{"formula": "ScAuIn2", "sg": "P4/mmm", "xc": "r²SCAN", "free-carrier plasma frequency [eV]": 5.91, "√⟨v_F²⟩ [×10⁵ m/s]": 7.89, "interconnect figure of merit ρλ [×10⁻¹⁶ Ω m²]": 11.6, "minimum unscreened plasma frequency [eV]": 5.58, "largest principal value of ωp [eV]": 6.07, "resistivity × MFP along the best axis [×10⁻¹⁶ Ω m²]": 11.0}
{"formula": "Cs3K2IrO6", "sg": "C2/m", "xc": "r²SCAN", "free-carrier plasma frequency [eV]": 0.86, "√⟨v_F²⟩ [×10⁵ m/s]": 1.02, "interconnect figure of merit ρλ [×10⁻¹⁶ Ω m²]": 76.1, "minimum unscreened plasma frequency [eV]": 0.26, "largest principal value of ωp [eV]": 1.30, "resistivity × MFP along the best axis [×10⁻¹⁶ Ω m²]": 37.2}
{"formula": "Mg8PdIn2", "sg": "Immm", "xc": "r²SCAN", "free-carrier plasma frequency [eV]": 5.45, "√⟨v_F²⟩ [×10⁵ m/s]": 8.41, "interconnect figure of merit ρλ [×10⁻¹⁶ Ω m²]": 14.8, "minimum unscreened plasma frequency [eV]": 5.21, "largest principal value of ωp [eV]": 5.71, "resistivity × MFP along the best axis [×10⁻¹⁶ Ω m²]": 13.6}
{"formula": "MoMnGe", "sg": "I4/mmm", "xc": "r²SCAN", "free-carrier plasma frequency [eV]": 2.65, "√⟨v_F²⟩ [×10⁵ m/s]": 2.95, "interconnect figure of merit ρλ [×10⁻¹⁶ Ω m²]": 22.6, "minimum unscreened plasma frequency [eV]": 1.36, "largest principal value of ωp [eV]": 3.10, "resistivity × MFP along the best axis [×10⁻¹⁶ Ω m²]": 16.8}
{"formula": "BaRhGe", "sg": "P21/c", "xc": "r²SCAN", "free-carrier plasma frequency [eV]": 1.70, "√⟨v_F²⟩ [×10⁵ m/s]": 3.03, "interconnect figure of merit ρλ [×10⁻¹⁶ Ω m²]": 55.0, "minimum unscreened plasma frequency [eV]": 1.11, "largest principal value of ωp [eV]": 2.12, "resistivity × MFP along the best axis [×10⁻¹⁶ Ω m²]": 37.9}
{"formula": "CaPt2Si3", "sg": "C2/m", "xc": "r²SCAN", "free-carrier plasma frequency [eV]": 3.58, "√⟨v_F²⟩ [×10⁵ m/s]": 6.29, "interconnect figure of merit ρλ [×10⁻¹⁶ Ω m²]": 25.8, "minimum unscreened plasma frequency [eV]": 1.60, "largest principal value of ωp [eV]": 5.45, "resistivity × MFP along the best axis [×10⁻¹⁶ Ω m²]": 11.9}
{"formula": "SrZnC", "sg": "C2/m", "xc": "r²SCAN", "free-carrier plasma frequency [eV]": 4.18, "√⟨v_F²⟩ [×10⁵ m/s]": 6.13, "interconnect figure of merit ρλ [×10⁻¹⁶ Ω m²]": 20.3, "minimum unscreened plasma frequency [eV]": 0.94, "largest principal value of ωp [eV]": 5.20, "resistivity × MFP along the best axis [×10⁻¹⁶ Ω m²]": 13.4}
{"formula": "TiNbPd6", "sg": "P4/mmm", "xc": "r²SCAN", "free-carrier plasma frequency [eV]": 3.23, "√⟨v_F²⟩ [×10⁵ m/s]": 2.72, "interconnect figure of merit ρλ [×10⁻¹⁶ Ω m²]": 15.2, "minimum unscreened plasma frequency [eV]": 3.22, "largest principal value of ωp [eV]": 3.24, "resistivity × MFP along the best axis [×10⁻¹⁶ Ω m²]": 14.3}
{"formula": "FrZnSbTe3", "sg": "Cmcm", "xc": "r2SCAN+rVV10", "free-carrier plasma frequency [eV]": 0.57, "√⟨v_F²⟩ [×10⁵ m/s]": 4.29, "interconnect figure of merit ρλ [×10⁻¹⁶ Ω m²]": 733, "minimum unscreened plasma frequency [eV]": 0.14, "largest principal value of ωp [eV]": 0.94, "resistivity × MFP along the best axis [×10⁻¹⁶ Ω m²]": 287}
{"formula": "MgTi2In2", "sg": "P4/mbm", "xc": "r²SCAN", "free-carrier plasma frequency [eV]": 1.51, "√⟨v_F²⟩ [×10⁵ m/s]": 1.84, "interconnect figure of merit ρλ [×10⁻¹⁶ Ω m²]": 44.6, "minimum unscreened plasma frequency [eV]": 1.49, "largest principal value of ωp [eV]": 1.54, "resistivity × MFP along the best axis [×10⁻¹⁶ Ω m²]": 42.5}
{"formula": "Cr4TiTe8", "sg": "P-3m1", "xc": "r2SCAN+rVV10", "free-carrier plasma frequency [eV]": 1.74, "√⟨v_F²⟩ [×10⁵ m/s]": 3.85, "interconnect figure of merit ρλ [×10⁻¹⁶ Ω m²]": 66.0, "minimum unscreened plasma frequency [eV]": 1.61, "largest principal value of ωp [eV]": 1.98, "resistivity × MFP along the best axis [×10⁻¹⁶ Ω m²]": 53.2}
{"formula": "AuInSn", "sg": "P-1", "xc": "r²SCAN", "free-carrier plasma frequency [eV]": 5.88, "√⟨v_F²⟩ [×10⁵ m/s]": 10.5, "interconnect figure of merit ρλ [×10⁻¹⁶ Ω m²]": 15.8, "minimum unscreened plasma frequency [eV]": 4.90, "largest principal value of ωp [eV]": 6.52, "resistivity × MFP along the best axis [×10⁻¹⁶ Ω m²]": 13.0}
{"formula": "Ba3Pd6Sb2As", "sg": "P-3m1", "xc": "r2SCAN+rVV10", "free-carrier plasma frequency [eV]": 2.24, "√⟨v_F²⟩ [×10⁵ m/s]": 3.15, "interconnect figure of merit ρλ [×10⁻¹⁶ Ω m²]": 32.4, "minimum unscreened plasma frequency [eV]": 1.71, "largest principal value of ωp [eV]": 2.46, "resistivity × MFP along the best axis [×10⁻¹⁶ Ω m²]": 27.6}
{"formula": "Pd2Hg5", "sg": "P4/mbm", "xc": "r²SCAN", "free-carrier plasma frequency [eV]": 5.31, "√⟨v_F²⟩ [×10⁵ m/s]": 7.09, "interconnect figure of merit ρλ [×10⁻¹⁶ Ω m²]": 13.8, "minimum unscreened plasma frequency [eV]": 5.21, "largest principal value of ωp [eV]": 5.36, "resistivity × MFP along the best axis [×10⁻¹⁶ Ω m²]": 12.5}
{"formula": "Y2ZnSb", "sg": "Amm2", "xc": "r2SCAN+rVV10", "free-carrier plasma frequency [eV]": 3.11, "√⟨v_F²⟩ [×10⁵ m/s]": 3.87, "interconnect figure of merit ρλ [×10⁻¹⁶ Ω m²]": 20.3, "minimum unscreened plasma frequency [eV]": 2.21, "largest principal value of ωp [eV]": 4.05, "resistivity × MFP along the best axis [×10⁻¹⁶ Ω m²]": 11.7}
{"formula": "YSc3Pd4", "sg": "P4/mmm", "xc": "r²SCAN", "free-carrier plasma frequency [eV]": 6.14, "√⟨v_F²⟩ [×10⁵ m/s]": 6.75, "interconnect figure of merit ρλ [×10⁻¹⁶ Ω m²]": 9.00, "minimum unscreened plasma frequency [eV]": 6.11, "largest principal value of ωp [eV]": 6.19, "resistivity × MFP along the best axis [×10⁻¹⁶ Ω m²]": 8.86}
{"formula": "La4PtN2", "sg": "Cmcm", "xc": "r²SCAN", "free-carrier plasma frequency [eV]": 2.76, "√⟨v_F²⟩ [×10⁵ m/s]": 3.11, "interconnect figure of merit ρλ [×10⁻¹⁶ Ω m²]": 21.5, "minimum unscreened plasma frequency [eV]": 2.36, "largest principal value of ωp [eV]": 3.34, "resistivity × MFP along the best axis [×10⁻¹⁶ Ω m²]": 15.9}
{"formula": "Ni6Al2B", "sg": "Fm-3m", "xc": "r²SCAN", "free-carrier plasma frequency [eV]": 3.54, "√⟨v_F²⟩ [×10⁵ m/s]": 3.00, "interconnect figure of merit ρλ [×10⁻¹⁶ Ω m²]": 13.6}
{"formula": "La4Ni3Sn8", "sg": "Pmm2", "xc": "r²SCAN", "free-carrier plasma frequency [eV]": 3.42, "√⟨v_F²⟩ [×10⁵ m/s]": 4.99, "interconnect figure of merit ρλ [×10⁻¹⁶ Ω m²]": 22.5, "minimum unscreened plasma frequency [eV]": 1.79, "largest principal value of ωp [eV]": 4.13, "resistivity × MFP along the best axis [×10⁻¹⁶ Ω m²]": 15.5}
{"formula": "Ag3InF7", "sg": "Cm", "xc": "r²SCAN", "free-carrier plasma frequency [eV]": 0.24, "√⟨v_F²⟩ [×10⁵ m/s]": 0.56, "interconnect figure of merit ρλ [×10⁻¹⁶ Ω m²]": 522, "minimum unscreened plasma frequency [eV]": 0.10, "largest principal value of ωp [eV]": 0.31, "resistivity × MFP along the best axis [×10⁻¹⁶ Ω m²]": 311}
{"formula": "NbV2C", "sg": "Cmcm", "xc": "r²SCAN", "free-carrier plasma frequency [eV]": 4.05, "√⟨v_F²⟩ [×10⁵ m/s]": 4.20, "interconnect figure of merit ρλ [×10⁻¹⁶ Ω m²]": 13.3, "minimum unscreened plasma frequency [eV]": 3.97, "largest principal value of ωp [eV]": 4.17, "resistivity × MFP along the best axis [×10⁻¹⁶ Ω m²]": 12.6}
{"formula": "Zr4RuZn3", "sg": "P4/mmm", "xc": "r²SCAN", "free-carrier plasma frequency [eV]": 2.20, "√⟨v_F²⟩ [×10⁵ m/s]": 3.47, "interconnect figure of merit ρλ [×10⁻¹⁶ Ω m²]": 36.8}
{"formula": "CaFe6Ga6", "sg": "Immm", "xc": "r²SCAN", "free-carrier plasma frequency [eV]": 2.85, "√⟨v_F²⟩ [×10⁵ m/s]": 2.83, "interconnect figure of merit ρλ [×10⁻¹⁶ Ω m²]": 18.8, "minimum unscreened plasma frequency [eV]": 2.68, "largest principal value of ωp [eV]": 3.15, "resistivity × MFP along the best axis [×10⁻¹⁶ Ω m²]": 16.3}
{"formula": "CoNiPd", "sg": "I4mm", "xc": "r²SCAN", "free-carrier plasma frequency [eV]": 6.49, "√⟨v_F²⟩ [×10⁵ m/s]": 5.20, "interconnect figure of merit ρλ [×10⁻¹⁶ Ω m²]": 7.48, "minimum unscreened plasma frequency [eV]": 5.73, "largest principal value of ωp [eV]": 6.84, "resistivity × MFP along the best axis [×10⁻¹⁶ Ω m²]": 6.11}